DFT results

compound	space group	functional	result
W2Nb2GeSi7	P4mm	SOGGA11	unit cell volume 176.2 Å³; number of atoms in the cell 12
NdAgSb2	P4/nmm	r2SCAN+rVV10	unit cell volume (Z = 2) 203.0 Å³
CdGa4As4S	R3m	PBEsol	unit cell volume (hexagonal axes, Z = 3) 691.6 Å³
Hf2Al3C4	P63/mmc	r2SCAN	unit cell volume 211.1 Å³; number of atoms in the cell 18
CsKI2O6	Pm	MACE-MPA-0+D3(BJ) (machine-learned potential)	unit cell volume 193.5 Å³; number of atoms in the cell 10
Sr3Ga2Al2	C2/m	r2SCAN	unit cell volume (14 atoms) 418.2 Å³
Al2AsP	I-42d	r2SCAN	unit cell volume 346.9 Å³; number of formula units Z 4
Cu2Mg3O5	C2/m	r2SCAN+U	unit cell volume 191.6 Å³; number of atoms in the cell 20
ordered InP0.25As0.75	Cmm2	PET-OMAD-S+D3(BJ) (machine-learned potential)	unit cell volume 853.2 Å³; number of atoms in the cell 32
Cs2SnTe4	Pnma	r2SCAN+rVV10	unit cell volume 1162 Å³; number of atoms in the cell 28
K3Mg2BiO6	C2/m	r2SCAN-L	unit cell volume (24 atoms) 327.6 Å³
TaPt2Se4Te2	Cm	rev-vdW-DF2	unit cell volume (Z = 2) 422.7 Å³
Lu6PtI10	P-1	r2SCAN+rVV10	unit cell volume (17 atoms) 604.7 Å³
AgGaOS	P21/c	r2SCAN	unit cell volume 291.6 Å³; number of formula units Z 4; volume per atom 18.23 Å³
Pb2CeWS6	P4/mmm	SevenNet-0 (machine-learned potential)	unit cell volume 262.0 Å³; number of formula units Z 1; volume per atom 26.20 Å³
Pd7Ge2Si2	P3m1	SevenNet-l3i5 (machine-learned potential)	unit cell volume (Z = 1) 175.9 Å³